First-principles data

| crystal | symmetry | case | functional | remark | result |
|---|---|---|---|---|---|
| Cu2 Si2 Y1(103) slab | I4/mmm | - | DFT (PBEsol) | - | work function 4.21 eV |
| Al2 Cu2 Ni1 Pt1 Ti2 | P-4m2 | - | BEEF-vdW | - | volume 14.0 Å^3/atom |
| ordered Sc2Te0.5Se0.5 | P2_1/m | - | DFT (r2SCAN) | - | mean Bader basin volume V_Bader of Sc 16.6 Å^3; mean Bader basin volume V_Bader of Te 37.5 Å^3; mean Bader basin volume V_Bader of Se 29.3 Å^3 |
| La1 Rh1 Zr1 | P4/nmm | - | DFT (r2SCAN) | - | size of the Zr NMR quadrupolar coupling C_Q 26.0 MHz; highest ν_NQR(Zr) 7.80 MHz; V_zz at the Rh nucleus 5.38 ×10²¹ V/m²; (V_xx − V_yy)/V_zz at the Rh site 0.00 |
| Cs2CaAg2(SCN)6·2H2O | P21/c | - | r2SCAN+rVV10 | - | E_hull 158 meV/atom; atomization energy per atom 4.56 eV per atom; D_calc 2.71 g/cm3 |
| C6Te2F12 | P21/c | - | r2SCAN+rVV10 | - | V_zz at the Te nucleus -122 ×10²¹ V/m²; (V_xx − V_yy)/V_zz at the Te site 0.35 |
| C18H26CuN4O4 | P-1 | - | r2SCAN+rVV10 | - | B/G 2.26; longitudinal acoustic velocity 3.72 km s⁻¹; sound velocity v_T (shear mode) 1.96 km s⁻¹; Debye-averaged speed of sound 2.20 km s⁻¹; Debye temperature (Θ_D) 319 K; minimal lattice thermal conductivity (k_min) 1.0 W m-1 K-1 |
| Ta (100) on top of BaS (100) | - | - | r2SCAN+rVV10 | this method failed a lab check: work of separation | work of separation 1.12 J/m2 |
| Ge5 Te6 | R-3m | - | r2SCAN+rVV10 | - | D_calc 6.31 g/cm3; formation energy with respect to competing phases 24 meV/atom; atomization energy per atom 3.25 eV per atom; electronic DOS g(E_F) 0.50 per eV per atom |
| C4 Si1 Ta2 V1 | P3m1 | - | RPA@r2SCAN | - | formation energy per atom 0.07 eV per atom |
| Cs1 O8 S2 Y1 | P-3 | - | DFT (r2SCAN) | - | oxygen 2p occupation number per atom 4.9; centre of gravity of the occupied O 2p states with respect to the top of the valence band -2.51 eV |
| lanthanum pentaphosphide | P2_1/m | 600 K | DFT (r2SCAN) | - | cubic force at classical thermal amplitudes (% of harmonic) 24; 4ph percentage of the scattering rate of heat-carrying modes 16; off-diagonal contribution to lattice thermal conductivity in percent 20 |